Computed values

scandium hafnium nitride ScHf6N8 (Fm-3m, cubic), B(i)⁰, calculated in a cell of 60 atoms by PBEsol (remark: doubtful) => density of states within about 0.4 eV of the Fermi energy 0.183 states/eV per atom
Pd-Ga-Sn compound Pd9GaSn2 (I4mm, tetragonal), V(Sn)⁰ (site 2 of 2), calculated in a cell of 24 atoms by HSEsol => density of states within about 0.4 eV of the Fermi energy 0.452 states/eV per atom
SnCd2SiAs4 (I-42m, tetragonal) by r²SCAN+D3(BJ)-ATM => density of states within about 0.4 eV of the Fermi energy 0.114 states/eV per atom
Zn7CuO8 (P4/mmm), +1% biaxial strain in the (110) plane by r²SCAN => density of states within about 0.4 eV of the Fermi energy 0.073 states/eV per atom, electron spin polarization in an energy window around EF -80.13 %, maximum local spin moment 0.643 μ_B, energy difference ΔE with respect to the unstrained lattice 1.875 meV per atom, average in-plane stress (σxx + σyy)/2 (tensile > 0) 3.055 GPa
Ti-Mn-Fe-Pt compound Ti2MnFePt4 (Cmmm, orthorhombic) by PBEsol+SOC => density of states within about 0.4 eV of the Fermi energy 0.767 states/eV per atom, maximum local spin moment 3.286 μ_B, maximum on-site orbital magnetic moment (absolute value) 0.063 μ_B
Pt2NiZn (I4/mmm), no spin by r²SCAN (remark: doubtful: the average over energy may be far from the value at the Fermi level itself, and can even change the other way) => density of states within about 0.4 eV of the Fermi energy 1.132 states/eV per atom
Zr-Nb-Ni compound Zr7NbNi (Fmm2, orthorhombic) by r²SCAN+rVV10 => density of states within about 0.4 eV of the Fermi energy 1.347 states/eV per atom
Dy-Cu-In compound DyCu4In (F-43m, cubic) by HSEsol (remark: doubtful: the cells may be in different spin or electronic states, so their differences needn't come from the stated change) => density of states within about 0.4 eV of the Fermi energy 0.729 states/eV per atom, electron spin polarization in an energy window around EF -91.98 %, maximum local spin moment 4.990 μ_B
B2 RuV, Fe(V), dopant: Fe, 12.5% by PBEsol => density of states within about 0.4 eV of the Fermi energy 1.363 states/eV per atom, electron spin polarization in an energy window around EF -9.19 %, total spin moment ms of the cell 3.717 μ_B, maximum local spin moment 2.944 μ_B
Ti-Ag-Au compound Ti4Ag3Au5 (I4mm, tetragonal), I4mm configuration, 40% heteroatomic pairs by PBEsol => density of states within about 0.4 eV of the Fermi energy 0.433 states/eV per atom, ΔE relative to the Imm2 configuration 7.978 meV per atom
Co-Pd-Ni compound Co7Pd4Ni5 (Pmm2, orthorhombic), Fe(Ni) (next to 2 Co, 8 Ni and 2 Pd), dopant: Fe, 20% by HSE06 (remark: doubtful: the cell isn't fully relaxed) => density of states within about 0.4 eV of the Fermi energy 0.347 states/eV per atom, electron spin polarization in an energy window around EF -35.64 %, total spin moment ms of the cell 23.21 μ_B, maximum local spin moment 3.485 μ_B
Np-Pd-Al compound NpPd5Al2 (Fmmm, orthorhombic) by PBEsol => density of states within about 0.4 eV of the Fermi energy 1.048 states/eV per atom, maximum local spin moment 3.312 μ_B